Computed values

According to r²SCAN, Ba2MgBi2 (space group Cmc2_1, orthorhombic) has a unit-cell volume (Z = 4) of 812.2 Å³.